Calculated properties

elpasolite-type N₂H₈NaAlF₆ was studied in r²SCAN, where its formation energy equals -1.8 eV/atom.
Within r²SCAN, RbScF4 (space group Cmcm) is found to have an energy above hull of 19 meV/atom, a cohesive energy of 5.26 eV/atom and a density of 3.23 g/cm³.
The (110) surface of Mg3HgSe4 (space group Pmn21) (ending in HgSe over MgSe) was studied in r2SCAN+rVV10, where its calculated gap at face equals 2.10 eV.
Mn₄SrO₈ (space group C2/m, No. 12) was studied in r2SCAN+U, where its shear modulus equals 45.8 GPa, its Young's modulus equals 116 GPa, its Poisson ratio equals 0.27, its density equals 3.99 g/cm³, its hydrostatic bulk modulus equals 76.9 GPa and its universal anisotropy index equals 3.2.
Cd₂PCl (space group I4̄2d, No. 122) was studied in r2SCAN+rVV10, where its hole mass (in the ab plane) equals 2.2 m_e and its hole mass (along c) equals 1.3 m_e.
CdCu₂SiS₂Te₂ (space group C2, No. 5) (+2% uniaxial strain along [001], other dimensions held) was studied in GGA-PBEsol, where its lowest optical phonon at the zone centre (negative if imaginary) equals 50.82 cm⁻¹.
Within r²SCAN, NiCuAl (space group Pnma) is found to have a quadrupole coupling size (Cu) of 12.6 MHz, a highest NQR line (Cu) of 6.47 MHz, a field gradient Vzz (Al) of -0.98 ×10²¹ V/m², a field gradient's asymmetry (Al) of 0.89, a quadrupole coupling size (Al) of 3.48 MHz and a highest NQR line (Al) of 0.938 MHz.
Within r²SCAN, InSc₃O (space group Imma, No. 74) is found to have a states at the Fermi level per eV per atom of its element (Sc 3d) of 0.67, a states at the Fermi level per eV per atom of its element (In 5s) of 0.015, a states at the Fermi level per eV per atom of its element (In 5p) of 0.17 and a states at the Fermi level per eV per atom of its element (O 2p) of 0.022.